Computed values

Calculations on tetragonal Ni2Se2Tl (space group No. 139) with r2SCAN+rVV10 yield a density of 8.09 g/cm³, an energy above competing phases of 40 meV/atom, a cohesive energy of 3.82 eV/atom and a states at Fermi level of 0.50 per eV per atom.
With DFT-r2SCAN, we obtain for ZrNiB4 (space group Cmmm) a density of 6.03 g/cm³, an energy above competing phases of 9 meV/atom, a cohesive energy of 6.46 eV/atom and a states at Fermi level of 0.29 per eV per atom.
Calculations on O3-NaO2Ti with DFT-r2SCAN yield a density of 4.02 g/cm³, an energy above competing phases of -5 meV/atom, a cohesive energy of 5.56 eV/atom and a states at Fermi level of 0.29 per eV per atom.
Calculations on cubic AgF6KNi (space group No. 216) with r2SCAN+U yield a density of 4.06 g/cm³ and an energy above competing phases of 57 meV/atom.